{"formula": "Ni₂Si₃O₆(CO₃)₂", "sg": "C2/m", "xc": "r2SCAN+U", "maximum altermagnetic splitting ΔE_max [eV]": 0.27, "average AM spin splitting [eV]": 0.060, "energy of the lowest non-altermagnetic order relative to the lowest altermagnetic order [meV per magnetic atom]": -0.1}
{"formula": "NaCa3RuO6", "sg": "R-3c", "xc": "r²SCAN", "maximum altermagnetic splitting ΔE_max [eV]": 0.09, "energy of the lowest non-altermagnetic order relative to the lowest altermagnetic order [meV per magnetic atom]": 13.1}
{"formula": "TiReO₄", "sg": "I4₁md", "xc": "r2SCAN+U", "maximum altermagnetic splitting ΔE_max [eV]": 0.57, "average AM spin splitting [eV]": 0.123, "energy of the lowest non-altermagnetic order relative to the lowest altermagnetic order [meV per magnetic atom]": 2.0}
{"formula": "MoBr₃", "sg": "P6₃/mcm", "xc": "r2SCAN+U+rVV10", "maximum altermagnetic splitting ΔE_max [eV]": 0.13, "energy of the lowest non-altermagnetic order relative to the lowest altermagnetic order [meV per magnetic atom]": 0.5}
{"formula": "Ba₄Mn₂Ta₂O₁₁F", "sg": "P4₂/mmc", "xc": "r²SCAN", "maximum altermagnetic splitting ΔE_max [eV]": 0.25, "average AM spin splitting [eV]": 0.091, "energy of the lowest non-altermagnetic order relative to the lowest altermagnetic order [meV per magnetic atom]": 5.9}
{"formula": "orthorhombic perovskite ScCrO₃", "xc": "r²SCAN", "maximum altermagnetic splitting ΔE_max [eV]": 0.15, "average AM spin splitting [eV]": 0.018, "energy of the lowest non-altermagnetic order relative to the lowest altermagnetic order [meV per magnetic atom]": 1.3}